Calculated properties

compound, symmetry, functional, remark, result, experiment
orthorhombic MnCrCl₄, "Fdd2, no. 43", r2SCAN+U+rVV10, the magnetic order is undecided, largest atomic magnetic moment 4.45 Bohr magnetons; μ0M 0.09 T; energetic preference for ferromagnetism over the lowest-lying alternative ordering -13 meV per magnetic atom, -
orthorhombic La₅PbBi₂, "Ama2, no. 40", r²SCAN, -, largest atomic magnetic moment 0.43 Bohr magnetons; μ0M 0.10 T; unsigned degree of spin polarisation at EF 2 %; energetic preference for ferromagnetism over the lowest-lying alternative ordering 6 meV per magnetic atom, -
orthorhombic Gd₃AlO₆, "Cmc2₁, no. 36", PBE, -, largest atomic magnetic moment 6.80 Bohr magnetons; μ0M 0.00 T; energetic preference for ferromagnetism over the lowest-lying alternative ordering -6 meV per magnetic atom, -
monoclinic LiCuFeF₆, "C2, no. 5", r²SCAN, -, largest atomic magnetic moment 3.97 Bohr magnetons; μ0M 0.00 T; energetic preference for ferromagnetism over the lowest-lying alternative ordering -2 meV per magnetic atom, -
rhombohedral Mn₃Fe₅Co₈, "R3̄m, no. 166", r²SCAN, -, largest atomic magnetic moment 3.24 Bohr magnetons; μ0M 2.35 T; unsigned degree of spin polarisation at EF 68 %; energetic preference for ferromagnetism over the lowest-lying alternative ordering 124 meV per magnetic atom, -
cubic perovskite potassium trifluoronickelate, -, r2SCAN+U, -, largest atomic magnetic moment 1.74 Bohr magnetons; μ0M 0.00 T; energetic preference for ferromagnetism over the lowest-lying alternative ordering -72.3 meV per magnetic atom, "ordered moment 2.2 μB (perovskite, for Ni)"
tetragonal K₈Ni₂Se₂Cl₇, "I4/mmm, no. 139", PBE, -, largest atomic magnetic moment 0.81 Bohr magnetons; μ0M 0.05 T; unsigned degree of spin polarisation at EF 58 %; energetic preference for ferromagnetism over the lowest-lying alternative ordering 0.0 meV per magnetic atom, -
monoclinic Na₃Mn₅Si₈O₂₄, "C2/m, no. 12", r2SCAN+U+rVV10, -, largest atomic magnetic moment 4.11 Bohr magnetons; μ0M 0.57 T; energetic preference for ferromagnetism over the lowest-lying alternative ordering 2 meV per magnetic atom, -
orthorhombic NiMnF₄, "Cmmm, no. 65", PBE, -, largest atomic magnetic moment 4.09 Bohr magnetons; μ0M 0.47 T; energetic preference for ferromagnetism over the lowest-lying alternative ordering -102 meV per magnetic atom, -
MgNiF4, Cmmm, r2SCAN+U, -, largest atomic magnetic moment 1.76 Bohr magnetons; μ0M 0.35 T; energetic preference for ferromagnetism over the lowest-lying alternative ordering 0.0 meV per magnetic atom, -
monoclinic Fe₂VS₃, "C2/c, no. 15", r²SCAN, -, largest atomic magnetic moment 3.23 Bohr magnetons; μ0M 0.00 T; unsigned degree of spin polarisation at EF 0.0 %; energetic preference for ferromagnetism over the lowest-lying alternative ordering -145 meV per magnetic atom, -
monoclinic CoCrO(AsO₄), "C2/c, no. 15", r2SCAN+U, -, largest atomic magnetic moment 2.62 Bohr magnetons; μ0M 0.00 T; energetic preference for ferromagnetism over the lowest-lying alternative ordering -11 meV per magnetic atom, -
orthorhombic Ba₃SrCuO₅, "Imm2, no. 44", r²SCAN, -, largest atomic magnetic moment 0.43 Bohr magnetons; μ0M 0.00 T; energetic preference for ferromagnetism over the lowest-lying alternative ordering -69 meV per magnetic atom, -
hexagonal MoCrP₂, "P6̄m2, no. 187", r²SCAN, -, largest atomic magnetic moment 2.27 Bohr magnetons; μ0M 0.00 T; unsigned degree of spin polarisation at EF 0.0 %; energetic preference for ferromagnetism over the lowest-lying alternative ordering -25 meV per magnetic atom, -
orthorhombic MnVF₄, "Cmmm, no. 65", r2SCAN+rVV10, -, largest atomic magnetic moment 4.21 Bohr magnetons; μ0M 0.31 T; energetic preference for ferromagnetism over the lowest-lying alternative ordering -19 meV per magnetic atom, -
orthorhombic MoFe₃B₂, "Fmm2, no. 42", r²SCAN, -, largest atomic magnetic moment 2.52 Bohr magnetons; μ0M 0.00 T; unsigned degree of spin polarisation at EF 0.0 %; energetic preference for ferromagnetism over the lowest-lying alternative ordering -5 meV per magnetic atom, -
tetragonal ScFe₂Si₂, "I4/mmm, no. 139", r²SCAN, -, largest atomic magnetic moment 2.50 Bohr magnetons; μ0M 0.79 T; unsigned degree of spin polarisation at EF 7 %; energetic preference for ferromagnetism over the lowest-lying alternative ordering 23 meV per magnetic atom, -
cubic Rb₂NiBr₆, "Fm3̄m, no. 225", r2SCAN+rVV10, -, largest atomic magnetic moment 1.00 Bohr magnetons; μ0M 0.09 T, -
Cr5F12, C222, r2SCAN+U, -, largest atomic magnetic moment 3.10 Bohr magnetons; μ0M 0.10 T; energetic preference for ferromagnetism over the lowest-lying alternative ordering -84 meV per magnetic atom, -
tetragonal BaSrRh₂Sn₂, "P4/nmm, no. 129", r²SCAN, -, largest atomic magnetic moment 0.13 Bohr magnetons; μ0M 0.00 T; unsigned degree of spin polarisation at EF 0.0 %, -
hexagonal MnCoB, "P6̄2m, no. 189", r²SCAN, -, largest atomic magnetic moment 2.99 Bohr magnetons; μ0M 1.69 T; unsigned degree of spin polarisation at EF 38 %; energetic preference for ferromagnetism over the lowest-lying alternative ordering 127 meV per magnetic atom, -
bismutohauchecornite (Bi₂Ni₉S₈), -, r2SCAN+rVV10, the magnetic order is undecided, largest atomic magnetic moment 0.31 Bohr magnetons; μ0M 0.00 T; unsigned degree of spin polarisation at EF 0.0 %; energetic preference for ferromagnetism over the lowest-lying alternative ordering -1 meV per magnetic atom, -
Lu2AgRuO6, Pnnm, r²SCAN, -, largest atomic magnetic moment 1.54 Bohr magnetons; μ0M 0.00 T; energetic preference for ferromagnetism over the lowest-lying alternative ordering -25 meV per magnetic atom, -
monoclinic Fe₂InCrSe₆, "C2/m, no. 12", r²SCAN, -, largest atomic magnetic moment 3.47 Bohr magnetons; μ0M 0.14 T; energetic preference for ferromagnetism over the lowest-lying alternative ordering -215.5 meV per magnetic atom, -
Fe2O(AsO4), I41md, r²SCAN, -, largest atomic magnetic moment 3.71 Bohr magnetons, -
orthorhombic Cs₂V₂HBr₅, "Ama2, no. 40", r2SCAN+U, -, largest atomic magnetic moment 1.95 Bohr magnetons; μ0M 0.00 T; energetic preference for ferromagnetism over the lowest-lying alternative ordering -121 meV per magnetic atom, -
tetragonal CaCoSi, "P4/nmm, no. 129", r²SCAN, -, largest atomic magnetic moment 0.88 Bohr magnetons; μ0M 0.00 T; unsigned degree of spin polarisation at EF 0.0 %; energetic preference for ferromagnetism over the lowest-lying alternative ordering -24 meV per magnetic atom, -
tetragonal VWO₅, "P4/nmm, no. 129", PBE, -, largest atomic magnetic moment 0.56 Bohr magnetons; μ0M 0.00 T; energetic preference for ferromagnetism over the lowest-lying alternative ordering -50 meV per magnetic atom, -
hexagonal CoWN₂, "P6₃/mmc, no. 194", PBE, -, largest atomic magnetic moment 1.98 Bohr magnetons; μ0M 0.00 T; unsigned degree of spin polarisation at EF 0.0 %; energetic preference for ferromagnetism over the lowest-lying alternative ordering -115 meV per magnetic atom, -
trigonal NiRuCl₆, "P312, no. 149", r2SCAN+U, -, largest atomic magnetic moment 1.65 Bohr magnetons; μ0M 0.00 T; energetic preference for ferromagnetism over the lowest-lying alternative ordering -14 meV per magnetic atom, -
tetragonal CsNi₈Bi₈, "P4/m, no. 83", r2SCAN+rVV10, the magnetic order is undecided, largest atomic magnetic moment 0.43 Bohr magnetons; μ0M 0.00 T; unsigned degree of spin polarisation at EF 0.0 %; energetic preference for ferromagnetism over the lowest-lying alternative ordering -2 meV per magnetic atom, -
tetragonal MnTeO₄, "I4̄, no. 82", r2SCAN+U, -, largest atomic magnetic moment 4.06 Bohr magnetons; μ0M 0.00 T; energetic preference for ferromagnetism over the lowest-lying alternative ordering -6.1 meV per magnetic atom, -